| crystal | symmetry | case | method | result |
|---|---|---|---|---|
| YGeS | P4/nmm | - | HISS | calculated band gap 0.00 eV |
| Rb2NiCl6 | Fm-3m | at 300 K | r²SCAN+U+rVV10 | cubic forces at classical thermal displacements percent of harmonic 20; four phonon percent of heat carrying phonons scattering 20; tunnelling percent of conductivity 10 |
| Ho2UO6 | #71 | - | r²SCAN shifted to the HSE06 gap | refractive index at long wavelengths 2.27; electronic permittivity 5.17; refractive index at 589 nm 2.37; birefringence at long wavelengths 0.055; birefringence at 589 nm 0.060; Abbe number 17 |
| CrTeS4 | #10 | for T = 300 K | r²SCAN+rVV10 | median speed (heat carriers along the worst direction) 1.5 km/s; median lifetime (heat carriers along the worst direction) 66 ps |
| perovskite NGO | - | for T = 600 K | r²SCAN | cubic forces at classical thermal displacements percent of harmonic 20; four phonon percent of heat carrying phonons scattering 9; tunnelling percent of conductivity 22 |
| MnCu6Ge2 | #12 | - | r²SCAN | states at the Fermi level per eV per atom of its element (Mn 3d) 0.42; states at the Fermi level per eV per atom of its element (Cu 3d) 0.11; states at the Fermi level per eV per atom of its element (Ge 4s) 0.043; states at the Fermi level per eV per atom of its element (Ge 4p) 0.48 |
| magnesium metal (Mg) | #194 | - | r²SCAN | colour CIELAB (L*) 97; colour CIELAB (a*) -1; colour CIELAB (b*) 0.00; colour CIELAB (C*) 1 |
| AgBi2O3F | P21/m | - | r²SCAN+rVV10 | bulk over shear modulus 2.54; longitudinal sound speed 3.28 km/s; transverse sound speed 1.67 km/s; mean sound speed 1.87 km/s; Debye temperature 221 K; minimum lattice thermal conductivity 0.58 W/(m K) |
| SrGaSi | #47 | - | r²SCAN | field gradient Vzz (Ga) -1.00 ×10²¹ V/m²; field gradient's asymmetry (Ga) 0.12; quadrupole coupling size (Ga) 4.13 MHz; highest NQR line (Ga) 2.07 MHz; field gradient Vzz (Si) -1.55 ×10²¹ V/m²; field gradient's asymmetry (Si) 0.54 |
| Be2CdTe3 | #139 | - | PBEsol | density of states within about 0.2 eV of the Fermi level 0.350 states/eV per atom |
| TaAuAl2 | #123 | - | r²SCAN | states at the Fermi level 0.32 per eV per atom |
| YMgFe | C2/m | - | r²SCAN | field gradient Vzz (Y) -3.18 ×10²¹ V/m²; field gradient's asymmetry (Y) 0.73; field gradient Vzz (Mg) -0.99 ×10²¹ V/m²; field gradient's asymmetry (Mg) 0.80; quadrupole coupling size (Mg) 4.78 MHz; highest NQR line (Mg) 1.31 MHz |